DFT results

B3 Ta1 V1(110) [Cmcm, orthorhombic], terminated by Ta over V / r2SCAN meta-GGA / shift of the outer Ta atoms toward the vacuum, relative to the slab midplane -0.11 Å
Ag1 Al5 Ti2 [P4/mmm, tetragonal], Al-site Hg (next to 8 Al and 4 Ti), 1 out of 20 / r2SCAN meta-GGA / average DOS within approximately ±0.4 eV of the Fermi level 0.392 states/eV per atom